Ba2BN2H [Pnma]
functional: DFT-r2SCAN
VB1–VB2 splitting: 0.00 eV